Computed values

crystal & space group & method & result \\
\hline
Cr$_{3}$Mg$_{2}$O$_{8}$ & P$\bar{1}$ & r2SCAN+U & hole effective mass at 14° from the c axis 1.5 m0; hole effective mass at 4° from the normal to the ac plane 4.2 m0; m* of holes at 15° from the a-axis 11 m0 \\
hafnium tetrafluoride & P2$_{1}$/c & r²SCAN & hole effective mass at 16° from the c* axis 6.5 m0; hole effective mass along b 17 m0; m* of holes at 16° from the a-axis 26 m0 \\